DFT results

Within HSE06, cubic ScIr2Ga in No. 225 is found to have a unit cell volume (16 atoms) of 238.6 Å³ and a volume per atom of 14.91 Å³. Within r2SCAN, tetragonal Sc4RuCu3 in No. 123 is found to have a unit cell volume (Z = 1) of 134.6 Å³ and a volume per atom of 16.82 Å³. TmCd3 in Pm-3m was studied in PBEsol+U, where its unit cell volume equals 94.00 Å³ and its number of atoms in the cell equals 4. hatchite (TlAgPbAs2S5) was studied in r2SCAN+rVV10, where its unit cell volume (Z = 2) equals 476.6 Å³. MnCrTi2 in Fm-3m was studied in LDA, where its unit cell volume equals 201.6 Å³, its number of formula units Z equals 4 and its volume per atom equals 12.60 Å³. hexagonal MgAl2C2 in No. 194 was studied in r2SCAN, where its unit cell volume (10 atoms) equals 122.5 Å³. Within r2SCAN, RhPd2Cu in R3m is found to have a unit cell volume (hexagonal axes) of 167.5 Å³ and a number of formula units Z of 3. rhombohedral ordered BaTe0.25Se0.75 in No. 166 was studied in r2SCAN, where its unit cell volume (hexagonal axes, 24 atoms) equals 922.5 Å³.